Calculated properties

Calculations on ordered CdTe0.75Se0.25 in P-43m (-0.8% biaxial strain in the (001) plane) with r2SCAN yield a density of 5.661 g/cm³, a mean distance to the nearest neighbour of 2.741 Å, a shortest distance from Se to its first shell of neighbours of 2.691 Å, a longest distance from Se to its first shell of neighbours of 2.691 Å and a strain normal to the (001) plane of 1.091 %.

Calculations on strontium metaphosphate (SrP2O6) in P-31m with PET-MAD-S 1.6 (machine-learned potential) yield a shear modulus (Hill average) of 87.70 GPa, a Young's modulus (Hill average) of 221.2 GPa, an elastic constant C11 of 391.1 GPa, an elastic constant C12 of 111.1 GPa, an elastic constant C13 of 61.32 GPa and an elastic constant C33 of 214.1 GPa.

With r2SCAN+rVV10 with HSE06 band edges, we obtain for a Li vacancy in lithium hexachloroniobate (LiNbCl6) in R-3 (in the growth that favours it most) (remark: The perfect crystal gains by a distortion that a defect or a carrier set off in another calculation, so it is probably unstable at 0 K, and these numbers are for the undistorted form) a formation energy with Fermi level at valence band top (charge +1) of 0.71 eV, a formation energy with Fermi level at valence band top (charge 0) of 1.43 eV and a formation energy with Fermi level at valence band top (charge -1) of 2.35 eV.

Calculations on NbN(10-10) [P-6m2] grown on RuAl(110) [Pm-3m] with r2SCAN+rVV10 yield a work of separation of 3.30 J/m², a shortest distance across of 1.98 Å and a contact potential of 0.811 eV.

With r2SCAN+rVV10, we obtain for I41md NbP(001) on P4mm BaTiO3(110) a shortest distance across of 1.95 Å.

Calculations on NiAs-type ScTe in P63/mmc with r2SCAN yield a density of 5.58 g/cm³, an energy above competing phases of -12 meV/atom, a cohesive energy of 4.49 eV/atom and a states at Fermi level of 0.69 per eV per atom. Measurements on ScTe (P63/mmc) find a density of 5.65 g/cm³ (hexagonal, 298 K).

Calculations on In2(TeO3)3 in Pnma with r2SCAN yield a formation energy of -1.4 eV/atom.

With r2SCAN, we obtain for Sr4Ni2Pt6Si3Ge5 in Fmm2 a calculated band gap of 0.0 eV.

Calculations on a neutral Al-on-Cu antisite (site 1 of 2) in MgCu6Al in P-6m2 (24-atom cell) with WC (remark: doubtful) yield a density of states within about 0.4 eV of the Fermi level of 0.319 states/eV per atom.

Calculations on the CaYAu2Ga4 (011) surface in Amm2 (top layer a half layer of Ca, then Y) with r2SCAN yield a work function of 2.8 eV.

With r2SCAN, we obtain for NiRuP4 in P2/m a site moments (Ru) of 0.22 μB.

With r2SCAN+rVV10, we obtain for Co2FeAl(111) [Fm-3m] grown on MoSe2(0001) [P63/mmc] (remark: this method failed a lab check: work of separation) a work of separation of 1.33 J/m².

With PBEsol+DMFT at 600 K, we obtain for Ni2Fe10O15(SeO3)2 in R32 (double counting: following, kelvin: 600) a magnetic ions' share of the states at the poorer edge of the gap by DMFT, taken as 0 if there is no gap or a wide band sets it of 41 %.

With HSE06, we obtain for the (001) surface of Tl3SbS4 in P-1 (ending in Tl over S, from the bulk band edges) a surface electron affinity of 3.3 eV.

Calculations on LaTi3VN5 in Pmmn with r2SCAN yield a volume of 11 Å³/atom.

With PET-MAD-S 1.6 (machine-learned potential), we obtain for stannite-type Cu2ZnGeTe4 (+1.5% uniaxial strain along [100]) a lowest optical phonon at the zone centre (negative if imaginary) of 59.21 cm⁻¹.